Q: What does r²SCAN+U give for VSb(PO4)2 (space group P21/m)?
A: The EFG V_zz (V) is -11.5 ×10²¹ V/m², the η_Q(V) is 0.89, the magnitude of the V quadrupole coupling constant is 14.5 MHz, the highest-frequency V NQR line is 2.85 MHz, the EFG V_zz (Sb) is -27.3 ×10²¹ V/m² and the η_Q(Sb) is 0.27.

Task: estimate the r²SCAN result for a substitutional phosphorus impurity at the arsenic site in ScPd4As2 (space group P42/mnm) (1 out of 8).
Answer: average DOS within approximately ±0.4 eV of the Fermi level 0.540 states/eV per atom

Q: What does r²SCAN with HSE06 band edges give for O-terminated diamond(111) with a EuSi2 overlayer (remark: this method failed its lab check)?
A: The n-type Schottky barrier height is 2.57 eV and the p-type Schottky barrier height is 2.72 eV.

Q: What does r²SCAN give for BaYAuS3 (space group Cmcm)?
A: The ratio of bulk to shear moduli (K/G) is 1.90, the longitudinal wave speed c_L is 3.96 km/s, the v_t is 2.20 km/s, the average speed of sound is 2.45 km/s, the T_D is 252 K and the theoretical minimum κ_L is 0.56 W/(m·K).

Task: estimate the HSE06+D3(BJ) result for GeBiTe3 (space group P-31m).
Answer: calculated band gap 0.82 eV

Task: estimate the BEEF-vdW result for TiNbMoRu (space group F-43m).
Answer: min. optical phonon freq. at Γ (imag. as negative) 194.9 cm⁻¹

Q: What does r²SCAN give for Ca2MnN3 (space group Cmce)?
A: The minimum Mn–N interatomic distance is 1.73 Å and the minimum Ca–N interatomic distance is 2.40 Å.

Q: What does r²SCAN give for Tm2CuB4O10 (space group P21/c) (at 300 K)?
A: The lattice thermal conductivity κ_L is 7.5 W/(m·K), the κ_L (isotopically pure) is 7.6 W/(m·K), the κ_ph with boundary scattering for 100 nm grains is 4.4 W/(m·K), the thermal diffusivity α (lattice only) is 2.7 mm²/s, the volumetric heat capacity at constant volume is 2.76 MJ/(m³ K) and the C_v-weighted anharmonic phonon linewidth as % of frequency is 1.2.

Q: What does r²SCAN give for SrIrGa3 (space group Cmcm)?
A: The EFG V_zz (Sr) is 1.92 ×10²¹ V/m², the η_Q(Sr) is 0.70, the magnitude of the Sr quadrupole coupling constant is 14.2 MHz and the highest-frequency Sr NQR line is 2.26 MHz.

Q: What does r²SCAN give for LaMgRhIn3 (space group Pmma)?
A: The shear modulus G is 39.8 GPa, the Young's modulus of elasticity is 101 GPa, the lateral contraction ratio ν is 0.27, the crystallographic density D_x is 7.40 g/cm^3, the bulk modulus B is 74.8 GPa and the A^U is 0.81.

Task: estimate the rVV10 result for C12H8AgN5O3 (space group C2).
Answer: m_e* 2.65 m0

Q: What does r²SCAN give for CaFeZr2N4 (space group Cmcm)?
A: The EFG V_zz (Zr) is 2.12 ×10²¹ V/m², the η_Q(Zr) is 0.44, the magnitude of the Zr quadrupole coupling constant is 9.04 MHz and the highest-frequency Zr NQR line is 2.62 MHz.

Q: What does r²SCAN give for scandium trialuminide (ScAl3) (space group I4/mmm)?
A: The C_abs/V of a small sphere in water (400–700 nm) is 12 μm²/μm³ and the C_abs/V of a small sphere in water (700–1350 nm) is 5.0 μm²/μm³.

Task: estimate the r²SCAN result for MnPd9Ag2 (space group P4/mmm).
Answer: B_0 161 GPa

Task: estimate the r²SCAN+rVV10 result for ordered Mg0.25Cd0.25Zn0.5Te (space group I-42m).
Answer: EFG V_zz (Mg) -0.46 ×10²¹ V/m², η_Q(Mg) 0.00, magnitude of the Mg quadrupole coupling constant 2.21 MHz, highest-frequency Mg NQR line 0.663 MHz, EFG V_zz (Cd) -1.98 ×10²¹ V/m² and η_Q(Cd) 0.00

Q: What does PET-MAD-S 1.6 (machine-learned potential) give for HfPdGe (space group P63mc)?
A: The G_H is 58.53 GPa, the Young's modulus (Voigt–Reuss–Hill average) is 155.1 GPa, the elastic stiffness constant C11 is 243.0 GPa, the elastic stiffness constant C12 is 156.5 GPa, the elastic stiffness constant C13 is 88.66 GPa and the elastic stiffness constant C33 is 199.9 GPa.